kröhnkite (Na2Cu(SO4)2·2H2O), (100) face, terminated by half a layer of CuO2 over H, from the bulk band edges | HSE06 | CBM depth below vacuum: 3.84 eV
BaNiO6Te (space group P312) | r²SCAN+U, harmonic | minimum Γ-point optical phonon frequency using r2SCAN with a Hubbard U correction (imaginary modes negative): 93 cm-1 | highest Γ-point phonon frequency without LO-TO splitting (r2SCAN+U): 696 cm-1 | lowest phonon frequency at cell-doubling wave vectors (r2SCAN+U, negative if imaginary): 56 cm-1 | r2SCAN+U most negative phonon frequency (0 if no imaginary modes): 0 cm-1 | highest lattice vibrational frequency from r2SCAN with a Hubbard U correction: 708 cm-1 | average vibrational frequency from r2SCAN with a Hubbard U correction: 389 cm-1
Mo3S2Se6Ti (space group P3m1), neutral v_S (site 2 of 2), 48-atom host supercell, chemical potentials taken from the elemental phases | r²SCAN+rVV10 | formation energy E_f: 3.72 eV
amorphous SiC2.448 (density 2.052 g/cm³) | r²SCAN+rVV10 (remark: a learned potential made the glass) | specific heat capacity in the harmonic approximation at 100 K: 0.215 kJ/(kg K) | specific heat capacity in the harmonic approximation at 150 K: 0.390 kJ/(kg K) | specific heat capacity in the harmonic approximation at 200 K: 0.549 kJ/(kg K) | specific heat capacity in the harmonic approximation at 250 K: 0.685 kJ/(kg K) | specific heat capacity in the harmonic approximation at 300 K: 0.800 kJ/(kg K) | specific heat capacity in the harmonic approximation at 400 K: 0.977 kJ/(kg K)
AgNaS (space group P4/nmm) | PBEsol on HSE06 bands with spin–orbit coupling | μ_n (directional avg., T = 300 K): 113.2 cm²/(V s) | 300 K electron mobility parallel to the basal plane: 115.2 cm²/(V s) | electron mobility parallel to c at 300 K: 109.0 cm²/(V s)
amorphous Zr74Ir26 | r²SCAN (remark: a learned potential made the glass) | specific heat capacity in the harmonic approximation at 100 K: 0.158 kJ/(kg K) | specific heat capacity in the harmonic approximation at 150 K: 0.184 kJ/(kg K) | specific heat capacity in the harmonic approximation at 200 K: 0.196 kJ/(kg K) | specific heat capacity in the harmonic approximation at 250 K: 0.201 kJ/(kg K) | specific heat capacity in the harmonic approximation at 300 K: 0.204 kJ/(kg K) | specific heat capacity in the harmonic approximation at 400 K: 0.208 kJ/(kg K)
trigonal Mg4Ta2O9(0001)/β-TeO3(10-11) interface | r²SCAN+rVV10 | work of separation W_sep: 1.26 J/m^2 | smallest cross-interface atomic separation: 1.96 Å | interface dipole potential step ΔV: -3.76 eV
CaC2-type strontium dicarbide, +1.2% equibiaxial strain in (110) | HSE06 | ε_⊥ (normal to the (110) plane): -0.450 %
calcium fluoride (space group Pnnm) | MS-PBEl | calculated smallest direct gap: 7.374 eV; vs experimental value: CaF2 (fluorite, Fm-3m): smallest direct gap = 11.7 eV (single crystal, Γ15-Γ1 interband transition, above exciton peak, reflection spectra)
PbFCl-type BaFI | HSE06 | calculated smallest direct gap: 5.229 eV
La2O9Si3 (space group P6_3/m) | PBE0 | calculated E_g^dir: 7.21 eV | density: 4.07 g/cm³ | decomposition energy (negative if stable): 35 meV per atom
6H-rubidium manganese trichloride | r²SCAN+U+rVV10 and HSE06 (remark: has imaginary modes) | maximum polar-mode LO frequency ω_LO: 310 cm-1
low-temperature tetragonal La2NiO4, (112) face, terminated by O over half a layer of O and LaO and, on the other side, terminated by O over half a layer of O, 2 Ni, 2 O and LaO | r²SCAN+U | mean surface energy γ: 1.08 J/m^2 | depth of empty surface states below the conduction band minimum: 0.60 eV | mean surface stress (f_xx + f_yy)/2 (tension positive): 0.2 N/m
indium(III) chloride (space group C2/m) | r²SCAN+rVV10 | rms atomic displacement of indium per Cartesian direction at 298 K: 0.139 Å | rms atomic displacement of chlorine per Cartesian direction at 298 K: 0.154 Å
ordered CdTe0.75S0.25 (space group Pmn2_1), v_Cd, Wyckoff 4b, (x, y, z) = (0.23, 0.68, 0.0) | r²SCAN+rVV10 with HSE06 band edges (remark: further charges may be stable) | ZPL (e⁻ capture at q = -1): 0.83 eV | reorganization energy for electron capture by the q = -1 defect: 0.41 eV | mean energy of the phonons coupled to electron capture by a center of charge -1: 12 meV | lower bound on the Huang–Rhys factor S for electron capture in charge state -1: 33.8 | classical energy barrier to non-radiative electron capture by the defect in charge state -1: 0.11 eV | emission maximum assuming radiative electron capture by a center of charge -1: 0.42 eV
Au2La8Pt (space group C2/m) | r²SCAN | average volume per atom: 30.9 Å3/atom